r²SCAN gives NdPdP (space group P63/mmc) an absorption cross section per unit volume of a small sphere in water from 400 to 700 nm of 15 μm²/μm³ and an absorption cross section per unit volume of a small sphere in water from 700 to 1350 nm of 3.2 μm²/μm³.

r²SCAN gives Mn2CuGa4 (space group I4/mmm) an absorption cross section per unit volume of a small sphere in water from 400 to 700 nm of 18 μm²/μm³ and an absorption cross section per unit volume of a small sphere in water from 700 to 1350 nm of 6.5 μm²/μm³.

r²SCAN predicts that monoclinic Al$_{4}$La$_{3}$Si$_{2}$ (space group C2/m) has an absorption cross section per unit volume of a small sphere in water from 400 to 700 nm of 16 μm²/μm³ and an absorption cross section per unit volume of a small sphere in water from 700 to 1350 nm of 4.4 μm²/μm³.

r²SCAN gives rhombohedral Co$_{3}$Cu$_{3}$Te$_{8}$ (space group R$\bar{3}$m) an absorption cross section per unit volume of a small sphere in water from 400 to 700 nm of 19 μm²/μm³ and an absorption cross section per unit volume of a small sphere in water from 700 to 1350 nm of 6.8 μm²/μm³.

r²SCAN predicts that rhombohedral Pd$_{3}$Sr$_{2}$Sb (space group R$\bar{3}$m) has an absorption cross section per unit volume of a small sphere in water from 400 to 700 nm of 28 μm²/μm³ and an absorption cross section per unit volume of a small sphere in water from 700 to 1350 nm of 7.8 μm²/μm³.

r²SCAN predicts that Zr6ZnSn2 (space group P-62m) has an absorption cross section per unit volume of a small sphere in water from 400 to 700 nm of 16 μm²/μm³ and an absorption cross section per unit volume of a small sphere in water from 700 to 1350 nm of 4.6 μm²/μm³.

r²SCAN gives orthorhombic Al$_{4}$AuPtY$_{2}$ (space group Amm2) an absorption cross section per unit volume of a small sphere in water from 400 to 700 nm of 14 μm²/μm³ and an absorption cross section per unit volume of a small sphere in water from 700 to 1350 nm of 4.2 μm²/μm³.

r²SCAN gives tetragonal Pt$_{2}$RuCr (space group P4/mmm) an absorption cross section per unit volume of a small sphere in water from 400 to 700 nm of 8.2 μm²/μm³ and an absorption cross section per unit volume of a small sphere in water from 700 to 1350 nm of 3.4 μm²/μm³.

r²SCAN predicts that tetragonal PtMg$_{2}$SrGe (space group I4mm) has an absorption cross section per unit volume of a small sphere in water from 400 to 700 nm of 18 μm²/μm³ and an absorption cross section per unit volume of a small sphere in water from 700 to 1350 nm of 5.9 μm²/μm³.

r²SCAN predicts that orthorhombic PdMo$_{5}$Nb$_{6}$ (space group Immm) has an absorption cross section per unit volume of a small sphere in water from 400 to 700 nm of 11 μm²/μm³ and an absorption cross section per unit volume of a small sphere in water from 700 to 1350 nm of 2.8 μm²/μm³.

r²SCAN predicts that tetragonal AuTiSc$_{2}$O (space group P4/mmm) has an absorption cross section per unit volume of a small sphere in water from 400 to 700 nm of 20 μm²/μm³ and an absorption cross section per unit volume of a small sphere in water from 700 to 1350 nm of 5.5 μm²/μm³.

r²SCAN predicts that orthorhombic Cu$_{2}$Se$_{3}$ (space group Fdd2) has an absorption cross section per unit volume of a small sphere in water from 400 to 700 nm of 15 μm²/μm³ and an absorption cross section per unit volume of a small sphere in water from 700 to 1350 nm of 7.1 μm²/μm³.

r²SCAN predicts that tetragonal Zn$_{4}$MgCa$_{3}$ (space group P4/mmm) has an absorption cross section per unit volume of a small sphere in water from 400 to 700 nm of 26 μm²/μm³ and an absorption cross section per unit volume of a small sphere in water from 700 to 1350 nm of 4.0 μm²/μm³.

r²SCAN gives tetragonal GaTiSc$_{2}$C (space group P4/mmm) an absorption cross section per unit volume of a small sphere in water from 400 to 700 nm of 11 μm²/μm³ and an absorption cross section per unit volume of a small sphere in water from 700 to 1350 nm of 2.8 μm²/μm³.

r²SCAN gives hexagonal Cu$_{9}$Mg$_{2}$Ca (space group P6$_{3}$/mmc) an absorption cross section per unit volume of a small sphere in water from 400 to 700 nm of 23 μm²/μm³ and an absorption cross section per unit volume of a small sphere in water from 700 to 1350 nm of 1.9 μm²/μm³.

r²SCAN predicts that tetragonal In$_{2}$RhMgBa (space group P4/mmm) has an absorption cross section per unit volume of a small sphere in water from 400 to 700 nm of 14 μm²/μm³ and an absorption cross section per unit volume of a small sphere in water from 700 to 1350 nm of 5.3 μm²/μm³.

r²SCAN predicts that MnAuZn2 (space group I4/mmm) has an absorption cross section per unit volume of a small sphere in water from 400 to 700 nm of 21 μm²/μm³ and an absorption cross section per unit volume of a small sphere in water from 700 to 1350 nm of 6.3 μm²/μm³.

r²SCAN predicts that tetragonal SnRh$_{2}$SrAs (space group P4/nmm) has an absorption cross section per unit volume of a small sphere in water from 400 to 700 nm of 27 μm²/μm³ and an absorption cross section per unit volume of a small sphere in water from 700 to 1350 nm of 6.2 μm²/μm³.

r²SCAN gives orthorhombic RuScB$_{4}$ (space group Cmmm) an absorption cross section per unit volume of a small sphere in water from 400 to 700 nm of 12 μm²/μm³ and an absorption cross section per unit volume of a small sphere in water from 700 to 1350 nm of 5.6 μm²/μm³.

r²SCAN gives SrScGa2Al2 (space group P-3m1) an absorption cross section per unit volume of a small sphere in water from 400 to 700 nm of 17 μm²/μm³ and an absorption cross section per unit volume of a small sphere in water from 700 to 1350 nm of 6.7 μm²/μm³.

r²SCAN predicts that CaLaN4 (space group C2) has an absorption cross section per unit volume of a small sphere in water from 400 to 700 nm of 47 μm²/μm³ and an absorption cross section per unit volume of a small sphere in water from 700 to 1350 nm of 9.5 μm²/μm³.

r²SCAN predicts that tetragonal Al$_{6}$CuLa (space group P4/mmm) has an absorption cross section per unit volume of a small sphere in water from 400 to 700 nm of 9.3 μm²/μm³ and an absorption cross section per unit volume of a small sphere in water from 700 to 1350 nm of 4.4 μm²/μm³.

r²SCAN gives orthorhombic In$_{3}$NiY$_{2}$ (space group Pmm2) an absorption cross section per unit volume of a small sphere in water from 400 to 700 nm of 18 μm²/μm³ and an absorption cross section per unit volume of a small sphere in water from 700 to 1350 nm of 5.3 μm²/μm³.

r²SCAN gives hexagonal Al$_{3}$Sc$_{5}$La (space group P6$_{3}$/mcm) an absorption cross section per unit volume of a small sphere in water from 400 to 700 nm of 17 μm²/μm³ and an absorption cross section per unit volume of a small sphere in water from 700 to 1350 nm of 5.8 μm²/μm³.

r²SCAN predicts that rhombohedral Zr$_{3}$N$_{2}$ (space group R$\bar{3}$m) has an absorption cross section per unit volume of a small sphere in water from 400 to 700 nm of 22 μm²/μm³ and an absorption cross section per unit volume of a small sphere in water from 700 to 1350 nm of 4.8 μm²/μm³.

r²SCAN gives Ag4Au4Al (space group I4/mmm) an absorption cross section per unit volume of a small sphere in water from 400 to 700 nm of 35 μm²/μm³ and an absorption cross section per unit volume of a small sphere in water from 700 to 1350 nm of 1.3 μm²/μm³.

r²SCAN gives orthorhombic Al$_{3}$Rh$_{2}$Sr (space group Cmcm) an absorption cross section per unit volume of a small sphere in water from 400 to 700 nm of 26 μm²/μm³ and an absorption cross section per unit volume of a small sphere in water from 700 to 1350 nm of 6.7 μm²/μm³.

r²SCAN predicts that tetragonal InIr$_{5}$Sc$_{4}$ (space group P4/mmm) has an absorption cross section per unit volume of a small sphere in water from 400 to 700 nm of 20 μm²/μm³ and an absorption cross section per unit volume of a small sphere in water from 700 to 1350 nm of 4.7 μm²/μm³.

r²SCAN gives orthorhombic Cu$_{4}$Tm$_{3}$Ge$_{4}$ (space group Immm) an absorption cross section per unit volume of a small sphere in water from 400 to 700 nm of 11 μm²/μm³ and an absorption cross section per unit volume of a small sphere in water from 700 to 1350 nm of 5.3 μm²/μm³.

r²SCAN gives orthorhombic PdNi$_{2}$P (space group Cmcm) an absorption cross section per unit volume of a small sphere in water from 400 to 700 nm of 19 μm²/μm³ and an absorption cross section per unit volume of a small sphere in water from 700 to 1350 nm of 5.1 μm²/μm³.

r²SCAN gives tetragonal InSrBa (space group I4mm) an absorption cross section per unit volume of a small sphere in water from 400 to 700 nm of 38 μm²/μm³ and an absorption cross section per unit volume of a small sphere in water from 700 to 1350 nm of 8.2 μm²/μm³.

r²SCAN predicts that orthorhombic IrNiMg (space group Imma) has an absorption cross section per unit volume of a small sphere in water from 400 to 700 nm of 16 μm²/μm³ and an absorption cross section per unit volume of a small sphere in water from 700 to 1350 nm of 3.4 μm²/μm³.